Computed values

[LDA] monoclinic K₂SnGeCl₆ (Pm): cell volume V = 266.2 Å³, number of formula units Z = 1
[r2SCAN] cubic Lu₄C₃ (I-43d): volume of the unit cell (28 atoms) = 437.9 Å³, volume per atom = 15.64 Å³
[PET-OMAD-S (machine-learned potential)] SnSb (P4/mmm): unit cell volume = 169.2 Å³, number of formula units Z = 3, volume per atom = 28.20 Å³
[r2SCAN] monoclinic CrPaSe₄ (C2/c): unit-cell volume (Z = 4) = 562.3 Å³
[PBE] orthorhombic CsLi₅O₃ (Pmma): cell volume = 244.1 Å³, number of formula units Z = 2, volume per atom = 13.56 Å³
[PBEsol] MgNi2Ga (P4/mmm): unit cell volume = 51.08 Å³, number of atoms in the cell = 4, volume per atom = 12.77 Å³
[PBE] monoclinic SnGe₇Pb₄ (Cm): conventional cell volume = 739.5 Å³, number of atoms in the cell = 24, volume per atom = 30.81 Å³
[rSCAN] cuprite cuprous oxide: volume of the conventional unit cell (Z = 2) = 76.94 Å³, volume per atom = 12.82 Å³
[PBE] RbNiF3 (P63/mmc): unit-cell volume = 167.4 Å³, number of formula units Z = 2, volume per atom = 16.74 Å³
[r2SCAN] tetragonal Li₂RuP₂ (P4/mbm): unit-cell volume (10 atoms) = 138.3 Å³
[r2SCAN] orthorhombic Ta₂VO₄ (Pnnm): volume of the conventional unit cell (Z = 2) = 159.9 Å³
[r2SCAN+rVV10] triclinic LaBi₃O₆ (P-1): conventional cell volume = 357.8 Å³, number of atoms in the cell = 20
[r2SCANh] orthorhombic thallium indium disulfide (Cmc2₁): cell volume = 463.7 Å³, number of atoms in the cell = 16
[r2SCAN+U] alpha-BaV₂(P₂O₇)₂: volume of the unit cell = 1059 Å³, number of formula units Z = 4, volume per atom = 12.61 Å³
[PET-OMat-S (machine-learned potential)] orthorhombic lanthanum chromite (Pnma) (remark: not the ground state): conventional cell volume (20 atoms) = 245.8 Å³
[PBEsol] BAl3As4 (Amm2): cell volume = 328.1 Å³, number of formula units Z = 2